Computed values

| Compound | Symmetry | Method | Result |
|---|---|---|---|
| In₂GaAl₂P₅ | I4̄m2 | r²SCAN | conventional cell volume (20 atoms) 448.8 Å³; volume per atom 22.44 Å³ |
| Mg₃ZnO₄ | Pmmm | PBE | conventional cell volume 77.92 Å³; number of atoms in the cell 8; volume per atom 9.740 Å³ |